DFT results

We ran r²SCAN on TiIrP (P21/m, #11) and found that its energy above the ground-state hull is 23 meV per atom, its energy of cohesion is 6.17 eV per atom, its Fermi-level density of states is 0.35 per eV per atom, its unrenormalized Sommerfeld coefficient γ0 is 2.49 mJ/(mol K²), its D_calc is 10.79 g/cc and its formation energy with SOC is -1.096 eV per atom. We ran r²SCAN on LaCu2Ga2 (I4/mmm, #139) and found that its energy above the ground-state hull is 15 meV per atom, its energy of cohesion is 3.96 eV per atom, its Fermi-level density of states is 0.55 per eV per atom, its unrenormalized Sommerfeld coefficient γ0 is 6.45 mJ/(mol K²) and its D_calc is 7.32 g/cc. When Ti3N2S (P63/mmc) is calculated with r²SCAN, the energy above the ground-state hull is 77 meV per atom, the energy of cohesion is 6.20 eV per atom, the Fermi-level density of states is 0.33 per eV per atom, the unrenormalized Sommerfeld coefficient γ0 is 4.68 mJ/(mol K²) and the D_calc is 5.08 g/cc. We ran r²SCAN+rVV10 on RbRhPuS3 (P21/m, #11) and found that its energy above the ground-state hull is 120 meV per atom, its energy of cohesion is 4.64 eV per atom, its Fermi-level density of states is 0.58 per eV per atom, its unrenormalized Sommerfeld coefficient γ0 is 8.22 mJ/(mol K²), its D_calc is 5.60 g/cc and its formation energy with SOC is -1.380 eV per atom. We ran r²SCAN on BaMg5Au2 (Immm) and found that its energy above the ground-state hull is 3 meV per atom, its energy of cohesion is 2.64 eV per atom, its Fermi-level density of states is 0.57 per eV per atom, its unrenormalized Sommerfeld coefficient γ0 is 10.72 mJ/(mol K²), its D_calc is 5.46 g/cc and its formation energy with SOC is -0.474 eV per atom. When Mg5In8Sn (I-4, #82) is calculated with r²SCAN, the energy above the ground-state hull is 101 meV per atom, the energy of cohesion is 2.24 eV per atom, the Fermi-level density of states is 0.36 per eV per atom, the unrenormalized Sommerfeld coefficient γ0 is 11.8 mJ/(mol K²), the D_calc is 5.42 g/cc and the formation energy with SOC is -0.030 eV per atom. We ran r²SCAN on CaNi5 (Imma, #74) and found that its energy above the ground-state hull is 1 meV per atom, its energy of cohesion is 4.30 eV per atom, its Fermi-level density of states is 0.87 per eV per atom, its unrenormalized Sommerfeld coefficient γ0 is 12.36 mJ/(mol K²) and its D_calc is 6.90 g/cc. In experiments on CaNi5 (P6/mmm), the density is 6.5 g/cm³. When HfTiTa2B4 (Pmm2, #25) is calculated with r²SCAN, the energy above the ground-state hull is 27 meV per atom, the energy of cohesion is 7.32 eV per atom, the Fermi-level density of states is 0.41 per eV per atom, the unrenormalized Sommerfeld coefficient γ0 is 7.84 mJ/(mol K²), the D_calc is 11.44 g/cc and the formation energy with SOC is -0.857 eV per atom. When La2AgAl7 (P4mm, #99) is calculated with r²SCAN, the energy above the ground-state hull is 0.0 meV per atom, the energy of cohesion is 4.02 eV per atom, the Fermi-level density of states is 0.24 per eV per atom, the unrenormalized Sommerfeld coefficient γ0 is 5.6 mJ/(mol K²) and the D_calc is 4.51 g/cc. When Hf2MnPt9 (P4/mmm, #123) is calculated with r²SCAN, the energy above the ground-state hull is 0.0 meV per atom, the energy of cohesion is 6.54 eV per atom, the Fermi-level density of states is 0.53 per eV per atom, the unrenormalized Sommerfeld coefficient γ0 is 15.0 mJ/(mol K²), the D_calc is 19.07 g/cc and the formation energy with SOC is -0.921 eV per atom. We ran r²SCAN+rVV10 on CsTl2Bi (Pmmn, #59) and found that its energy above the ground-state hull is 34 meV per atom, its energy of cohesion is 2.28 eV per atom, its Fermi-level density of states is 0.07 per eV per atom, its unrenormalized Sommerfeld coefficient γ0 is 0.64 mJ/(mol K²), its D_calc is 7.97 g/cc and its formation energy with SOC is -0.288 eV per atom. When AgMnO3 (Cmmm, #65) is calculated with r²SCAN+U, the energy above the ground-state hull is 44 meV per atom, the Fermi-level density of states is 0.28 per eV per atom, the unrenormalized Sommerfeld coefficient γ0 is 3.35 mJ/(mol K²) and the D_calc is 6.45 g/cc. We ran r²SCAN on Ba4Mg3Au (P4/mmm) and found that its energy above the ground-state hull is 55 meV per atom, its energy of cohesion is 2.30 eV per atom, its Fermi-level density of states is 0.95 per eV per atom, its unrenormalized Sommerfeld coefficient γ0 is 18.00 mJ/(mol K²), its D_calc is 4.37 g/cc and its formation energy with SOC is -0.213 eV per atom. When EuIr2 (Fd-3m) is calculated with r²SCAN, the energy above the ground-state hull is 0.0 meV per atom, the energy of cohesion is 6.06 eV per atom, the Fermi-level density of states is 1.42 per eV per atom, the unrenormalized Sommerfeld coefficient γ0 is 10.05 mJ/(mol K²), the D_calc is 16.13 g/cc and the formation energy with SOC is -0.607 eV per atom. We ran r²SCAN on LaNiN (P42/mmc, #131) and found that its energy above the ground-state hull is 89 meV per atom, its energy of cohesion is 5.41 eV per atom, its Fermi-level density of states is 0.33 per eV per atom, its unrenormalized Sommerfeld coefficient γ0 is 2.31 mJ/(mol K²) and its D_calc is 7.12 g/cc. We ran r²SCAN+rVV10 on CsInO (Cmce) and found that its energy above the ground-state hull is 0.0 meV per atom, its energy of cohesion is 3.40 eV per atom, its Fermi-level density of states is 0.019 per eV per atom, its unrenormalized Sommerfeld coefficient γ0 is 0.15 mJ/(mol K²) and its D_calc is 5.57 g/cc. When V5In (Cmmm, #65) is calculated with r²SCAN, the energy above the ground-state hull is 17 meV per atom, the energy of cohesion is 4.30 eV per atom, the Fermi-level density of states is 0.59 per eV per atom, the unrenormalized Sommerfeld coefficient γ0 is 8.28 mJ/(mol K²) and the D_calc is 6.86 g/cc. When La2CeAlBr3 (P4/mmm, #123) is calculated with r²SCAN+rVV10, the energy above the ground-state hull is 21 meV per atom, the energy of cohesion is 4.46 eV per atom, the Fermi-level density of states is 0.33 per eV per atom, the unrenormalized Sommerfeld coefficient γ0 is 5.46 mJ/(mol K²) and the D_calc is 4.94 g/cc. When Mg3Pd2Zn2Ga4 (P-3m1, #164) is calculated with r²SCAN, the energy above the ground-state hull is 75 meV per atom, the energy of cohesion is 2.83 eV per atom, the Fermi-level density of states is 0.30 per eV per atom, the unrenormalized Sommerfeld coefficient γ0 is 7.7 mJ/(mol K²) and the D_calc is 6.05 g/cc. When Zr2Ta (Cm, #8) is calculated with r²SCAN, the energy above the ground-state hull is 137 meV per atom, the energy of cohesion is 6.31 eV per atom, the Fermi-level density of states is 1.28 per eV per atom, the unrenormalized Sommerfeld coefficient γ0 is 9.03 mJ/(mol K²), the D_calc is 9.37 g/cc and the formation energy with SOC is 0.134 eV per atom. When La2Au3Al4Sb (P-4m2, #115) is calculated with r²SCAN, the energy above the ground-state hull is 115 meV per atom, the energy of cohesion is 4.26 eV per atom, the Fermi-level density of states is 0.37 per eV per atom, the unrenormalized Sommerfeld coefficient γ0 is 8.7 mJ/(mol K²), the D_calc is 8.47 g/cc and the formation energy with SOC is -0.779 eV per atom. When Sr2RhCu (R3m, #160) is calculated with r²SCAN+rVV10, the energy above the ground-state hull is 0.0 meV per atom, the energy of cohesion is 3.64 eV per atom, the Fermi-level density of states is 0.59 per eV per atom, the unrenormalized Sommerfeld coefficient γ0 is 5.56 mJ/(mol K²) and the D_calc is 4.64 g/cc. We ran r²SCAN on Y3RhGa3Si2 (P-62m, #189) and found that its energy above the ground-state hull is 66 meV per atom, its energy of cohesion is 4.81 eV per atom, its Fermi-level density of states is 0.22 per eV per atom, its unrenormalized Sommerfeld coefficient γ0 is 4.68 mJ/(mol K²) and its D_calc is 6.14 g/cc. When La2SnSi2 (P4/mbm) is calculated with r²SCAN, the energy above the ground-state hull is 41 meV per atom, the energy of cohesion is 4.85 eV per atom, the Fermi-level density of states is 0.48 per eV per atom, the unrenormalized Sommerfeld coefficient γ0 is 5.70 mJ/(mol K²), the D_calc is 5.86 g/cc and the formation energy with SOC is -0.757 eV per atom. When La5Ga2Bi2 (Cmce, #64) is calculated with r²SCAN+rVV10, the energy above the ground-state hull is 15 meV per atom, the energy of cohesion is 4.48 eV per atom, the Fermi-level density of states is 0.54 per eV per atom, the unrenormalized Sommerfeld coefficient γ0 is 11.43 mJ/(mol K²), the D_calc is 7.16 g/cc and the formation energy with SOC is -0.887 eV per atom. We ran r²SCAN on La8AgSn2 (C2/m, #12) and found that its energy above the ground-state hull is 42 meV per atom, its energy of cohesion is 4.12 eV per atom, its Fermi-level density of states is 1.04 per eV per atom, its unrenormalized Sommerfeld coefficient γ0 is 27.0 mJ/(mol K²), its D_calc is 6.58 g/cc and its formation energy with SOC is -0.413 eV per atom. When Hf2InC MAX phase (P63/mmc) is calculated with r²SCAN, the energy above the ground-state hull is 0.0 meV per atom, the energy of cohesion is 6.50 eV per atom, the Fermi-level density of states is 0.23 per eV per atom, the unrenormalized Sommerfeld coefficient γ0 is 2.20 mJ/(mol K²), the D_calc is 11.42 g/cc and the formation energy with SOC is -0.823 eV per atom. When it is measured, the Sommerfeld coefficient is 3.4 mJ/(mol K²) (211 MAX phase, low-temperature heat capacity) and the density is 11.57 g/cm³ (theoretical density from lattice parameters). When SrNi2GeN (Cmcm, #63) is calculated with r²SCAN, the energy above the ground-state hull is 101 meV per atom, the energy of cohesion is 4.40 eV per atom, the Fermi-level density of states is 0.48 per eV per atom, the unrenormalized Sommerfeld coefficient γ0 is 5.65 mJ/(mol K²) and the D_calc is 6.61 g/cc. When Sc3Mn2Co7 (R-3m, #166) is calculated with r²SCAN, the energy above the ground-state hull is 47 meV per atom, the energy of cohesion is 4.52 eV per atom, the Fermi-level density of states is 0.78 per eV per atom, the unrenormalized Sommerfeld coefficient γ0 is 22.0 mJ/(mol K²) and the D_calc is 6.58 g/cc. We ran r²SCAN+U on CuNiRhO4 (Imma) and found that its energy above the ground-state hull is 51 meV per atom, its Fermi-level density of states is 0.37 per eV per atom, its unrenormalized Sommerfeld coefficient γ0 is 6.16 mJ/(mol K²) and its D_calc is 6.56 g/cc. We ran r²SCAN on Pt2NbGe (Pmma) and found that its energy above the ground-state hull is 58 meV per atom, its energy of cohesion is 5.99 eV per atom, its Fermi-level density of states is 0.56 per eV per atom, its unrenormalized Sommerfeld coefficient γ0 is 5.28 mJ/(mol K²), its D_calc is 13.9 g/cc and its formation energy with SOC is -0.546 eV per atom. We ran r²SCAN on TlBaSrCa2Cu3O9 (Pm) and found that its energy above the ground-state hull is 15 meV per atom, its energy of cohesion is 4.68 eV per atom, its Fermi-level density of states is 0.16 per eV per atom, its unrenormalized Sommerfeld coefficient γ0 is 6.6 mJ/(mol K²), its D_calc is 6.25 g/cc and its formation energy with SOC is -1.889 eV per atom.